With DFT-PBEsol, we obtain for V2AlC (P63/mmc) (on the lattice of Ti2AlC) a mean NN distance of 2.273 Å and an average of the 3 shortest interatomic distances from the V site of 2.060 Å.

With DFT-PBEsol, we obtain for B2 NiGa (Pm-3m) (on the lattice of NiAl) a mean NN distance of 2.478 Å and an average of the 8 shortest interatomic distances from the Ga site of 2.478 Å.

Calculations on Ni2C (I4/mcm) (on the lattice of Ni2B) with DFT-PBEsol yield a mean NN distance of 2.098 Å and an average of the 10 shortest interatomic distances from the C site of 2.099 Å.

With DFT-PBEsol, we obtain for rutile ZnF2 (+3% (001) biaxial strain, out-of-plane dimension fixed) a mean NN distance of 2.057 Å, a shortest F–neighbor distance in the first coordination shell of 2.057 Å and a largest F–ligand distance in the first coordination shell of 2.108 Å.

With DFT-PBE, we obtain for the ordered Ga0.4Al0.6As (100) surface (Imm2) (slab thickness = 8.1 Å) a mean NN distance of 2.462 Å, a z_max − z_min of the slab's atomic positions of 6.628 Å and a min. internuclear distance of 2.446 Å.

Calculations on kotulskite (PdTe) (-3.6% uniaxial deformation along [0001], cell otherwise fixed) with DFT-PBEsol yield a mean NN distance of 2.731 Å, a shortest Te–neighbor distance in the first coordination shell of 2.756 Å and a largest Te–ligand distance in the first coordination shell of 2.756 Å.

With DFT-PBEsol, we obtain for intermetallic Mo3Al5 (P4/mmm) (in the unit cell of Nb3Al5) a mean NN distance of 2.782 Å and an average of the 12 shortest interatomic distances from the Mo site of 2.829 Å.

With DFT-PBEsol, we obtain for c-BAs (+2.25% (001) biaxial strain, out-of-plane dimension fixed) a mean NN distance of 2.096 Å, a shortest B–neighbor distance in the first coordination shell of 2.096 Å and a largest B–ligand distance in the first coordination shell of 2.096 Å.

Calculations on the (100) surface of TiNiGe2 (Pmn21) (3.9 Å film) with DFT-r2SCAN yield a mean NN distance of 2.439 Å, a z_max − z_min of the slab's atomic positions of 2.886 Å and a min. internuclear distance of 2.393 Å.

Calculations on ordered In0.5Al0.5P0.5As0.5 (P3m1) (+2.4% (0001) biaxial strain, out-of-plane dimension fixed) with DFT-PBEsol yield a mean NN distance of 2.468 Å, a shortest As–neighbor distance in the first coordination shell of 2.531 Å and a largest As–ligand distance in the first coordination shell of 2.662 Å.

Calculations on a sheet of BiSbSTe2 (R3m) (2 layers) with PBE+D3(BJ) yield a mean NN distance of 2.925 Å, a thickness excluding van der Waals radii of 16.93 Å and an average spacing between neighboring layers of 9.726 Å.

With DFT-PBE, we obtain for a (001)-oriented surface of niobium iridium germanide NbIrGe (Pnma) (slab thickness = 7.5 Å) a mean NN distance of 2.553 Å, a z_max − z_min of the slab's atomic positions of 6.147 Å and a min. internuclear distance of 2.427 Å.

Calculations on the zirconium nitride Zr3N4 (Fd-3m) (in the unit cell of Sn3N4) with DFT (LDA) yield a mean NN distance of 2.090 Å and an average distance from the Zr site to its first coordination shell of 2.140 Å.

Calculations on tetragonal BaO2 (I4/mmm) ([110]–[001] shear strain: +3%) with DFT-r2SCAN yield a mean NN distance of 1.889 Å and a largest Ba–ligand distance in the first coordination shell of 2.797 Å.

With DFT-PBEsol, we obtain for the tetragonal ZrO2 (100) surface (slab thickness = 9.0 Å) a mean NN distance of 2.053 Å, a z_max − z_min of the slab's atomic positions of 7.304 Å and a min. internuclear distance of 2.012 Å.

Calculations on the ordered Mg0.2Zn0.8S (100) surface (Imm2) (slab thickness = 3.8 Å) with DFT-r2SCAN yield a mean NN distance of 2.258 Å, a z_max − z_min of the slab's atomic positions of 2.484 Å and a min. internuclear distance of 2.238 Å.

Calculations on ordered TiMoSe0.5Te3.5 (P3m1) (-2.4% (0001) biaxial strain, out-of-plane dimension fixed) with rev-vdW-DF2 yield a mean NN distance of 2.707 Å, a shortest Mo–neighbor distance in the first coordination shell of 2.729 Å and a largest Mo–ligand distance in the first coordination shell of 2.732 Å.

Calculations on ordered Sn0.25Si0.75 (Fmm2) (in the unit cell of GeSi3) with DFT-PBEsol yield a mean NN distance of 2.323 Å and an average of the 4 shortest interatomic distances from the Sn site of 2.485 Å.

Calculations on B2AsBi (P-4m2) (in the unit cell of B2AsSb) with DFT-PBEsol yield a mean NN distance of 2.123 Å and an average of the 4 shortest interatomic distances from the Bi site of 2.260 Å.

With DFT-PBE, we obtain for a sheet of zirconium sulfide ZrS2 a mean NN distance of 2.574 Å, a thickness excluding van der Waals radii of 2.899 Å, a length of lattice vector a of 3.683 Å and an average of the 6 shortest interatomic distances from the Zr site of 2.574 Å.

Calculations on zinc-blende GaSb (F-43m) (-3% uniaxial deformation along [001], cell otherwise fixed) with DFT-PBEsol yield a mean NN distance of 2.619 Å, a shortest Ga–neighbor distance in the first coordination shell of 2.619 Å and a largest Ga–ligand distance in the first coordination shell of 2.619 Å.

Calculations on intermetallic Ru2CuAl (I-4m2) (in the unit cell of Ag2CuAl) with DFT-PBEsol yield a mean NN distance of 2.705 Å and an average of the 12 shortest interatomic distances from the Ru site of 2.758 Å.

Calculations on 2H-SiC (P63mc) (-2.25% (10-10) biaxial strain, out-of-plane dimension fixed) with DFT-PBEsol yield a mean NN distance of 1.855 Å, a shortest C–neighbor distance in the first coordination shell of 1.855 Å and a largest C–ligand distance in the first coordination shell of 1.865 Å.

With DFT-PBEsol, we obtain for Ga3P2As (P3m1) (in the unit cell of In3P2As) a mean NN distance of 2.547 Å and an average of the 4 shortest interatomic distances from the Ga site of 2.576 Å.

Calculations on the tantalum vanadium nitride TaVN2 (P-6m2) (+2.4% (10-10) biaxial strain, out-of-plane dimension fixed) with DFT-PBE yield a mean NN distance of 2.158 Å, a shortest Ta–neighbor distance in the first coordination shell of 2.230 Å and a largest Ta–ligand distance in the first coordination shell of 2.250 Å.

Calculations on a (100)-oriented surface of gallium aluminum arsenide GaAl2As3 (Imm2) (slab thickness = 8.0 Å) with DFT-PBEsol yield a mean NN distance of 2.443 Å, a z_max − z_min of the slab's atomic positions of 6.546 Å and a min. internuclear distance of 2.431 Å.

Calculations on intermetallic Ta2Co (I4/mcm) (in the unit cell of Ta2Si) with DFT-PBEsol yield a mean NN distance of 2.589 Å and an average of the 10 shortest interatomic distances from the Co site of 2.603 Å.

Calculations on ordered Hf0.5Ti0.5Si (P21/m) (+1.6% (001) biaxial strain, out-of-plane dimension fixed) with DFT-PBEsol yield a mean NN distance of 2.549 Å, a shortest Ti–neighbor distance in the first coordination shell of 2.606 Å and a largest Ti–ligand distance in the first coordination shell of 2.846 Å.

Calculations on the beta-NaFeO2-type ZnGeN2 (100) surface (slab thickness = 11.0 Å) with DFT-PBE yield a mean NN distance of 1.877 Å, a z_max − z_min of the slab's atomic positions of 9.484 Å and a min. internuclear distance of 1.783 Å.

Calculations on RhIrAl2 (P4/mmm) (on the lattice of RhNiAl2) with DFT-PBEsol yield a mean NN distance of 2.525 Å and an average of the 8 shortest interatomic distances from the Ir site of 2.544 Å.

Calculations on intermetallic AuY (Pm-3m) (in the unit cell of MgY) with DFT-PBEsol yield a mean NN distance of 3.255 Å and an average of the 8 shortest interatomic distances from the Au site of 3.255 Å.

With DFT-PBEsol, we obtain for Al2Ge (I4/mcm) (on the lattice of Hf2Ge) a mean NN distance of 2.700 Å and an average of the 15 shortest interatomic distances from the Al site of 3.181 Å.